DFT results

With HSE06 with spin–orbit coupling, we obtain for electrons in the conduction band of rock salt NaF in Fm-3m a Seebeck coefficient at 300 K and a carrier concentration of 1e+18 cm⁻³ of -421 μV K⁻¹, a Seebeck coefficient at 300 K and a carrier concentration of 1e+19 cm⁻³ of -229 μV K⁻¹ and a Seebeck coefficient at 300 K and a carrier concentration of 1e+20 cm⁻³ of -77 μV K⁻¹. With HSE06 with spin–orbit coupling, we obtain for electrons in the conduction band of Tl$_2$Ba in P6$_3$/mmc a Seebeck coefficient at 300 K and a carrier concentration of 1e+18 cm⁻³ of -12 μV K⁻¹, a Seebeck coefficient at 300 K and a carrier concentration of 1e+19 cm⁻³ of -13 μV K⁻¹, a Seebeck coefficient at 300 K and a carrier concentration of 1e+20 cm⁻³ of -27 μV K⁻¹ and a Seebeck coefficient at 300 K and a carrier concentration of 1e+21 cm⁻³ of -48 μV K⁻¹. Calculations on holes in glaserite-type K3Na(SeO4)2 in P-3m1 with r2SCAN with spin–orbit coupling (remark: The holes are so heavy that they may hop rather than move in bands, which the calculation assumes) yield a Seebeck coefficient at 300 K and a carrier concentration of 1e+18 cm⁻³ of 818 μV K⁻¹, a Seebeck coefficient at 300 K and a carrier concentration of 1e+19 cm⁻³ of 620 μV K⁻¹, a Seebeck coefficient at 300 K and a carrier concentration of 1e+20 cm⁻³ of 422 μV K⁻¹ and a Seebeck coefficient at 300 K and a carrier concentration of 1e+21 cm⁻³ of 224 μV K⁻¹. With r2SCAN with spin–orbit coupling, we obtain for p-type transport in HoD3-type SmH$_3$ (remark: The undoped crystal's own electrons and holes change the coefficient by 10 μV/K or more up to 10¹⁸ per cm³ at 300 K, up to 10¹⁹ at 600 K and up to 10¹⁹ at 900 K, and the second set's often at heavier doping and lower temperature too. Those values hang on the gap, and on giving electrons and holes the same relaxation time. r2SCAN usually makes a gap too narrow. In the DFT code and without spin-orbit coupling, HSE06 gives these bands a gap of 0.43 eV) a Seebeck coefficient at 300 K and a carrier concentration of 1e+18 cm⁻³ of 277 μV K⁻¹, a Seebeck coefficient at 300 K and a carrier concentration of 1e+19 cm⁻³ of 171 μV K⁻¹ and a Seebeck coefficient at 300 K and a carrier concentration of 1e+20 cm⁻³ of 48 μV K⁻¹. Calculations on p-type transport in Zn$_2$SrP$_2$ in P-3m1 with r2SCAN with spin–orbit coupling (remark: The undoped crystal's own electrons and holes change the coefficient by 10 μV/K or more up to 10¹⁸ per cm³ at 900 K, and the second set's often at heavier doping and lower temperature too. Those values hang on the gap, and on giving electrons and holes the same relaxation time. r2SCAN usually makes a gap too narrow. HSE06 gives these bands a gap of 1.45 eV) yield a Seebeck coefficient at 300 K and a carrier concentration of 1e+18 cm⁻³ of 449 μV K⁻¹, a Seebeck coefficient at 300 K and a carrier concentration of 1e+19 cm⁻³ of 259 μV K⁻¹, a Seebeck coefficient at 300 K and a carrier concentration of 1e+20 cm⁻³ of 103 μV K⁻¹ and a Seebeck coefficient at 300 K and a carrier concentration of 1e+21 cm⁻³ of 35 μV K⁻¹. Calculations on p-type transport in Sb$_2$TeS$_2$ in R-3m with r2SCAN with spin–orbit coupling (remark: The undoped crystal's own electrons and holes change the coefficient by 10 μV/K or more up to 10¹⁸ per cm³ at 600 K and up to 10¹⁹ at 900 K, and the second set's often at heavier doping and lower temperature too. Those values, of which some even have their sign reversed, hang on the gap, and on giving electrons and holes the same relaxation time. r2SCAN usually makes a gap too narrow. HSE06 gives these bands a gap of 1.08 eV) yield a Seebeck coefficient at 300 K and a carrier concentration of 1e+18 cm⁻³ of 594 μV K⁻¹, a Seebeck coefficient at 300 K and a carrier concentration of 1e+19 cm⁻³ of 398 μV K⁻¹, a Seebeck coefficient at 300 K and a carrier concentration of 1e+20 cm⁻³ of 216 μV K⁻¹ and a Seebeck coefficient at 300 K and a carrier concentration of 1e+21 cm⁻³ of 87 μV K⁻¹. With r2SCAN with spin–orbit coupling, we obtain for electrons in the conduction band of Zn$_2$MgS$_3$ in Cmc2$_1$ a Seebeck coefficient at 300 K and a carrier concentration of 1e+18 cm⁻³ of -307 μV K⁻¹, a Seebeck coefficient at 300 K and a carrier concentration of 1e+19 cm⁻³ of -131 μV K⁻¹ and a Seebeck coefficient at 300 K and a carrier concentration of 1e+20 cm⁻³ of -35 μV K⁻¹. With r2SCAN with spin–orbit coupling, we obtain for p-type transport in CuBiOS in P4/nmm (remark: The undoped crystal's own electrons and holes change the coefficient by 10 μV/K or more up to 10¹⁹ per cm³ at 600 K and up to 10²⁰ at 900 K, and the second set's often at heavier doping and lower temperature too. Those values, of which some even have their sign reversed, hang on the gap, and on giving electrons and holes the same relaxation time. r2SCAN usually makes a gap too narrow. HSE06 gives these bands a gap of 0.97 eV) a Seebeck coefficient at 300 K and a carrier concentration of 1e+18 cm⁻³ of 651 μV K⁻¹, a Seebeck coefficient at 300 K and a carrier concentration of 1e+19 cm⁻³ of 456 μV K⁻¹, a Seebeck coefficient at 300 K and a carrier concentration of 1e+20 cm⁻³ of 265 μV K⁻¹ and a Seebeck coefficient at 300 K and a carrier concentration of 1e+21 cm⁻³ of 113 μV K⁻¹. With r2SCAN with spin–orbit coupling, we obtain for holes in C10H10LiNO3 in C2 (remark: The holes are so heavy that they may hop rather than move in bands, which the calculation assumes) a Seebeck coefficient at 300 K and a carrier concentration of 1e+18 cm⁻³ of 658 μV K⁻¹, a Seebeck coefficient at 300 K and a carrier concentration of 1e+19 cm⁻³ of 460 μV K⁻¹, a Seebeck coefficient at 300 K and a carrier concentration of 1e+20 cm⁻³ of 264 μV K⁻¹ and a Seebeck coefficient at 300 K and a carrier concentration of 1e+21 cm⁻³ of 82 μV K⁻¹. Calculations on p-type transport in hexagonal delafossite ScCuO$_2$ with HSE06 with spin–orbit coupling yield a Seebeck coefficient at 300 K and a carrier concentration of 1e+18 cm⁻³ of 791 μV K⁻¹, a Seebeck coefficient at 300 K and a carrier concentration of 1e+19 cm⁻³ of 593 μV K⁻¹, a Seebeck coefficient at 300 K and a carrier concentration of 1e+20 cm⁻³ of 394 μV K⁻¹ and a Seebeck coefficient at 300 K and a carrier concentration of 1e+21 cm⁻³ of 199 μV K⁻¹. Calculations on p-type transport in ordered ZrSe$_{0.5}$S$_{1.5}$ in C2/m with r2SCAN with spin–orbit coupling (remark: The undoped crystal's own electrons and holes change the coefficient by 10 μV/K or more up to 10¹⁹ per cm³ at 900 K, and the second set's often at heavier doping and lower temperature too. Those values hang on the gap, and on giving electrons and holes the same relaxation time. r2SCAN usually makes a gap too narrow. HSE06 gives these bands a gap of 1.26 eV) yield a Seebeck coefficient at 300 K and a carrier concentration of 1e+18 cm⁻³ of 495 μV K⁻¹, a Seebeck coefficient at 300 K and a carrier concentration of 1e+19 cm⁻³ of 308 μV K⁻¹, a Seebeck coefficient at 300 K and a carrier concentration of 1e+20 cm⁻³ of 172 μV K⁻¹ and a Seebeck coefficient at 300 K and a carrier concentration of 1e+21 cm⁻³ of 46 μV K⁻¹. Calculations on electrons in the conduction band of Zn$_2$Ge$_3$O$_8$ in P4$_3$32 with r2SCAN with spin–orbit coupling yield a Seebeck coefficient at 300 K and a carrier concentration of 1e+18 cm⁻³ of -335 μV K⁻¹, a Seebeck coefficient at 300 K and a carrier concentration of 1e+19 cm⁻³ of -154 μV K⁻¹ and a Seebeck coefficient at 300 K and a carrier concentration of 1e+20 cm⁻³ of -41 μV K⁻¹. Calculations on electrons in the conduction band of Re$_2$ZnO$_8$ in P-3m1 with r2SCAN with spin–orbit coupling (remark: The electrons are so heavy that they may hop rather than move in bands, which the calculation assumes) yield a Seebeck coefficient at 300 K and a carrier concentration of 1e+18 cm⁻³ of -760 μV K⁻¹, a Seebeck coefficient at 300 K and a carrier concentration of 1e+19 cm⁻³ of -562 μV K⁻¹, a Seebeck coefficient at 300 K and a carrier concentration of 1e+20 cm⁻³ of -364 μV K⁻¹ and a Seebeck coefficient at 300 K and a carrier concentration of 1e+21 cm⁻³ of -168 μV K⁻¹. With HSE06 with spin–orbit coupling, we obtain for electrons in the conduction band of AlGa$_2$Te$_3$ in C2/m a Seebeck coefficient at 300 K and a carrier concentration of 1e+18 cm⁻³ of -501 μV K⁻¹, a Seebeck coefficient at 300 K and a carrier concentration of 1e+19 cm⁻³ of -311 μV K⁻¹, a Seebeck coefficient at 300 K and a carrier concentration of 1e+20 cm⁻³ of -154 μV K⁻¹ and a Seebeck coefficient at 300 K and a carrier concentration of 1e+21 cm⁻³ of -57 μV K⁻¹. Calculations on electrons in rock-salt LuBi in Fm-3m with r2SCAN with spin–orbit coupling (remark: The undoped crystal's own electrons and holes change the coefficient by 10 μV/K or more up to 10²¹ per cm³ at 300 K, up to 10²¹ at 600 K and up to 10²¹ at 900 K, and the second set's often at heavier doping and lower temperature too. Those values hang on the overlap, and on giving electrons and holes the same relaxation time. r2SCAN can close a real gap. HSE06 gives these bands no gap) yield a Seebeck coefficient at 300 K and a carrier concentration of 1e+18 cm⁻³ of -6 μV K⁻¹, a Seebeck coefficient at 300 K and a carrier concentration of 1e+19 cm⁻³ of -6 μV K⁻¹, a Seebeck coefficient at 300 K and a carrier concentration of 1e+20 cm⁻³ of -7 μV K⁻¹ and a Seebeck coefficient at 300 K and a carrier concentration of 1e+21 cm⁻³ of -8 μV K⁻¹. Calculations on holes in calcite-type AlBO3 in R-3c with r2SCAN with spin–orbit coupling yield a Seebeck coefficient at 300 K and a carrier concentration of 1e+18 cm⁻³ of 664 μV K⁻¹, a Seebeck coefficient at 300 K and a carrier concentration of 1e+19 cm⁻³ of 466 μV K⁻¹, a Seebeck coefficient at 300 K and a carrier concentration of 1e+20 cm⁻³ of 272 μV K⁻¹ and a Seebeck coefficient at 300 K and a carrier concentration of 1e+21 cm⁻³ of 108 μV K⁻¹. With HSE06 with spin–orbit coupling, we obtain for p-type transport in Ti$_3$O$_3$N$_2$ in Cm a Seebeck coefficient at 300 K and a carrier concentration of 1e+18 cm⁻³ of 610 μV K⁻¹, a Seebeck coefficient at 300 K and a carrier concentration of 1e+19 cm⁻³ of 413 μV K⁻¹, a Seebeck coefficient at 300 K and a carrier concentration of 1e+20 cm⁻³ of 232 μV K⁻¹ and a Seebeck coefficient at 300 K and a carrier concentration of 1e+21 cm⁻³ of 97 μV K⁻¹. Calculations on electrons in the conduction band of SbTeI in C2/m with HSE06 with spin–orbit coupling yield a Seebeck coefficient at 300 K and a carrier concentration of 1e+18 cm⁻³ of -399 μV K⁻¹, a Seebeck coefficient at 300 K and a carrier concentration of 1e+19 cm⁻³ of -206 μV K⁻¹, a Seebeck coefficient at 300 K and a carrier concentration of 1e+20 cm⁻³ of -66 μV K⁻¹ and a Seebeck coefficient at 300 K and a carrier concentration of 1e+21 cm⁻³ of -22 μV K⁻¹. With r2SCAN with spin–orbit coupling, we obtain for electrons in the conduction band of In$_2$CaAs$_2$ in R-3m (remark: The undoped crystal's own electrons and holes change the coefficient by 10 μV/K or more up to 10¹⁸ per cm³ at 600 K and up to 10¹⁹ at 900 K, and the second set's often at heavier doping and lower temperature too. Those values hang on the gap, and on giving electrons and holes the same relaxation time. r2SCAN usually makes a gap too narrow. HSE06 gives these bands a gap of 0.44 eV) a Seebeck coefficient at 300 K and a carrier concentration of 1e+19 cm⁻³ of -120 μV K⁻¹ and a Seebeck coefficient at 300 K and a carrier concentration of 1e+20 cm⁻³ of -65 μV K⁻¹. With r2SCAN with spin–orbit coupling, we obtain for holes in HgCdTe2 in Cm (remark: The undoped crystal's own electrons and holes change the coefficient by 10 μV/K or more up to 10¹⁸ per cm³ at 300 K, up to 10¹⁹ at 600 K and up to 10¹⁹ at 900 K, and the second set's often at heavier doping and lower temperature too. Those values, of which some even have their sign reversed, hang on the gap, and on giving electrons and holes the same relaxation time. r2SCAN usually makes a gap too narrow. HSE06 gives these bands a gap of 0.46 eV) a Seebeck coefficient at 300 K and a carrier concentration of 1e+18 cm⁻³ of 224 μV K⁻¹, a Seebeck coefficient at 300 K and a carrier concentration of 1e+19 cm⁻³ of 250 μV K⁻¹, a Seebeck coefficient at 300 K and a carrier concentration of 1e+20 cm⁻³ of 94 μV K⁻¹ and a Seebeck coefficient at 300 K and a carrier concentration of 1e+21 cm⁻³ of 27 μV K⁻¹. Calculations on p-type transport in AuCsTe in Pmma with HSE06 with spin–orbit coupling yield a Seebeck coefficient at 300 K and a carrier concentration of 1e+18 cm⁻³ of 456 μV K⁻¹, a Seebeck coefficient at 300 K and a carrier concentration of 1e+19 cm⁻³ of 265 μV K⁻¹, a Seebeck coefficient at 300 K and a carrier concentration of 1e+20 cm⁻³ of 116 μV K⁻¹ and a Seebeck coefficient at 300 K and a carrier concentration of 1e+21 cm⁻³ of 28 μV K⁻¹. With HSE06 with spin–orbit coupling, we obtain for p-type transport in Sb$_2$Se$_3$ in R-3c a Seebeck coefficient at 300 K and a carrier concentration of 1e+18 cm⁻³ of 332 μV K⁻¹, a Seebeck coefficient at 300 K and a carrier concentration of 1e+19 cm⁻³ of 155 μV K⁻¹ and a Seebeck coefficient at 300 K and a carrier concentration of 1e+20 cm⁻³ of 40 μV K⁻¹. With r2SCAN with spin–orbit coupling, we obtain for p-type transport in SbSeO$_3$F in P2$_1$/m a Seebeck coefficient at 300 K and a carrier concentration of 1e+18 cm⁻³ of 648 μV K⁻¹, a Seebeck coefficient at 300 K and a carrier concentration of 1e+19 cm⁻³ of 450 μV K⁻¹, a Seebeck coefficient at 300 K and a carrier concentration of 1e+20 cm⁻³ of 260 μV K⁻¹ and a Seebeck coefficient at 300 K and a carrier concentration of 1e+21 cm⁻³ of 119 μV K⁻¹. With r2SCAN with spin–orbit coupling, we obtain for p-type transport in TaSbO$_4$ in Pnna a Seebeck coefficient at 300 K and a carrier concentration of 1e+18 cm⁻³ of 698 μV K⁻¹, a Seebeck coefficient at 300 K and a carrier concentration of 1e+19 cm⁻³ of 499 μV K⁻¹, a Seebeck coefficient at 300 K and a carrier concentration of 1e+20 cm⁻³ of 302 μV K⁻¹ and a Seebeck coefficient at 300 K and a carrier concentration of 1e+21 cm⁻³ of 117 μV K⁻¹.